Simulation summary

## AgBiI (space group P-3m1)
HSE06 with spin-orbit coupling results
Eg(HSE06) − Eg(HSE06+SOC): 0.00 eV
non-SOC HSE06 bandgap: 0.00 eV